r²SCAN run on GaP₃Se₄Y₈ (R3̄m, no. 166) finished: resistivity times mean free path along worst axis = 30.7 ×10⁻¹⁶ Ω m²